At the DFT (r2SCAN) level, lanthanum palladium oxide (La₄PdO₇) in #12 shows an elastic constant (C11) of 241 GPa, an elastic constant (C12) of 119 GPa, an elastic constant (C13) of 87.6 GPa, an elastic constant (C22) of 267 GPa, an elastic constant (C23) of 65.5 GPa and an elastic constant (C33) of 152 GPa.
At the r2SCAN with HSE06 band edges level, an OsRh/a-Al₂O₃ stack (remark: a learned potential made the glass; doubtful) shows a hole barrier of 3.75 eV.
According to DFT (LDA), ordered Hf₀.₅Ti₁.₅Cu in #99 has a formation energy of -0.12 eV per atom.
At the DFT (r2SCAN) level, lanthanum scandium platinum phosphide (La₂ScPt₇P₃) in #119 shows a resistivity times mean free path along worst axis of 63.3 ×10⁻¹⁶ Ω m².
According to DFT (r2SCAN), the Ta-V-Mo compound Ta₂VMo in #225 has a states at the Fermi level of 0.78 per eV per atom.
At the DFT (r2SCAN) level, the Sc-Cu-In compound Sc₅Cu₄In in #123 shows an absorption of a small sphere in water (400 to 700 nm) of 21 μm²/μm³ and an absorption of a small sphere in water (700 to 1350 nm) of 9.9 μm²/μm³.
At the DFT (r2SCAN) level, the Y-Sc-Ir compound Y₅ScIr₆ in #65 shows a wavelength (dip in reflectance) of 430 nm and a reflectance (dip in reflectance) of 30 %.
According to r2SCAN+rVV10, IrInSn in F-43m has a volume of 21.1 Å³ per atom.